Computed values

LaGaIrO6 (P-31c) / DFT (r2SCAN) / 50 K vibrational entropy: 18.0 J/(mol K) / 100 K vibrational entropy: 54.0 J/(mol K) / 200 K vibrational entropy: 126.9 J/(mol K) / 298 K vibrational entropy: 189.0 J/(mol K) / 600 K vibrational entropy: 324.0 J/(mol K) / 1000 K vibrational entropy: 433.8 J/(mol K)